Computed values

When CdZrF6 in Fm-3m is calculated with r2SCAN, the volume of the conventional unit cell is 606.1 Å³ and the number of atoms in the cell is 32. We ran rMS-RPBEl on Rb2Ag2HfO4 in C222 and found that its volume of the conventional unit cell (Z = 2) is 414.9 Å³. We ran PBE0 on Ag2LuGaSe4 in I-4 and found that its volume of the conventional unit cell is 439.4 Å³, its number of formula units Z is 2 and its volume per atom is 27.46 Å³. We ran PET-OMat-S+D3(BJ) (machine-learned potential) on In2GaPAs2 in I-4m2 and found that its volume of the conventional unit cell (12 atoms) is 307.9 Å³.